DFT results

Task: estimate the DFT-PBEsol result for HfLu₂SrO₆ [R3̄].
Answer: cell volume V (hexagonal axes, Z = 3) 441.5 Å³

Task: estimate the PET-OMAD-S (machine-learned potential) result for scheelite-type TcRbO₄ [I4₁/a].
Answer: unit cell volume 445.9 Å³ and number of formula units Z 4

Q: What does DFT-HSE06 give for ZnBaO₂ [P3₁21]?
A: The unit cell volume (12 atoms) is 201.9 Å³.

Task: estimate the r2SCAN+rVV10 result for Sn₃Co₃As₄ [P2₁/c].
Answer: unit cell volume 714.4 Å³ and number of formula units Z 4

Task: estimate the PBEsol+D3(BJ) result for BaO₂ [Immm].
Answer: cell volume (6 atoms) 104.1 Å³

Task: estimate the DFT-PBEsol result for Ga₅AgCa₆ [Cmmm].
Answer: unit cell volume (Z = 2) 567.9 Å³

Q: What does rVV10 give for C₂H₁₂B₂N₂ [P2₁/c]?
A: The cell volume is 260.3 Å³ and the number of formula units Z is 2.

Task: estimate the DFT (LDA) result for InGeTe [R3̄m].
Answer: unit-cell volume (hexagonal axes) 539.4 Å³, number of formula units Z 6 and volume per atom 29.97 Å³

Task: estimate the DFT-PBE result for Cr₄Sm₃Ge₂Si₂ [Immm].
Answer: volume of the unit cell (22 atoms) 415.4 Å³ and volume per atom 18.88 Å³

Task: estimate the SevenNet-l3i5 (machine-learned potential) result for Fe₆N [P3̄1m].
Answer: volume of the unit cell 75.62 Å³, number of atoms in the cell 7 and volume per atom 10.80 Å³

Q: What does PET-OMat-S (machine-learned potential) give for Ni₂SiO₄ [Fd3̄m]?
A: The cell volume (56 atoms) is 535.6 Å³ and the volume per atom is 9.565 Å³.

Task: estimate the r2SCAN+U+rVV10 result for Ni7RuO16 [P-3m1].
Answer: unit cell volume 237.1 Å³ and number of formula units Z 1

Task: estimate the DFT-PBEsol result for Cu₃Mg₂O₅ [R3m].
Answer: cell volume V (hexagonal axes) 341.8 Å³, number of atoms in the cell 30 and volume per atom 11.39 Å³

Q: What does r2SCAN+rVV10 give for Bi₂Se₃ [P6₃mc]?
A: The volume of the unit cell (Z = 2) is 293.1 Å³.

Task: estimate the DFT-r2SCAN result for Cd2Sn2SSe3 [Pmm2].
Answer: volume of the unit cell 197.0 Å³ and number of formula units Z 1

Task: estimate the PBE+U result for Mn₂CoO₅ [Amm2].
Answer: cell volume V (32 atoms) 358.7 Å³

Q: What does DFT-r2SCAN give for TcCs₂Br₆ [Fm3̄m]?
A: The unit cell volume (36 atoms) is 1230 Å³.

Task: estimate the DFT-HSE06 result for antifluorite K2ReCl6 [Fm-3m] (remark: not the ground state).
Answer: cell volume 997.0 Å³ and number of atoms in the cell 36

Q: What does DFT-HSE06 give for PbTlLiO₄ [Imma]?
A: The conventional cell volume (28 atoms) is 398.2 Å³ and the volume per atom is 14.22 Å³.

Q: What does DFT-PBEsol give for Sc6O [P-31m]?
A: The cell volume V is 141.0 Å³ and the number of formula units Z is 1.

Q: What does MACE-MPA-0 (machine-learned potential) give for RbLiSO4 [P63]?
A: The conventional cell volume is 221.2 Å³, the number of formula units Z is 2 and the volume per atom is 15.80 Å³.

Task: estimate the r2SCAN+rVV10 result for AlCrO₂Cl₂ [Pmm2].
Answer: volume of the unit cell 91.57 Å³, number of formula units Z 1 and volume per atom 15.26 Å³

Task: estimate the DFT-r2SCAN result for Y2MgO4 [P21/m].
Answer: volume of the conventional unit cell 198.4 Å³ and number of formula units Z 2

Q: What does vdW-DF3-opt2 give for HgZnCd₄S₆ [Cm]?
A: The unit cell volume is 587.6 Å³ and the number of atoms in the cell is 24.

Task: estimate the DFT-PBEsol result for ordered Ta₀.₅Nb₀.₅P₄ [P4/mmm].
Answer: volume of the conventional unit cell (10 atoms) 163.1 Å³

Q: What does optPBE-vdW give for ZnTiGe [P6̄m2]?
A: The volume of the conventional unit cell is 47.15 Å³ and the number of atoms in the cell is 3.

Q: What does DFT-PBE give for Ag₅Eu [P6/mmm]?
A: The unit-cell volume (Z = 1) is 131.2 Å³ and the volume per atom is 21.86 Å³.

Task: estimate the DFT-r2SCAN result for scheelite-type VGdO₄.
Answer: volume of the conventional unit cell 292.3 Å³, number of atoms in the cell 24 and volume per atom 12.18 Å³

Q: What does DFT-PBEsol give for CuAcSeO₆ [P312]?
A: The conventional cell volume is 116.2 Å³ and the number of atoms in the cell is 9.

Task: estimate the r2SCAN+D4 result for SbSiTe₃ [R3̄].
Answer: unit cell volume (hexagonal axes) 983.1 Å³ and number of formula units Z 6

Q: What does DFT-PBEsol give for SnGeSeTe [R3m]?
A: The conventional cell volume (hexagonal axes) is 314.6 Å³ and the number of formula units Z is 3.

Task: estimate the MEAM (force field) result for Ni₂FeMn [R3m].
Answer: unit cell volume (hexagonal axes) 138.5 Å³ and number of atoms in the cell 12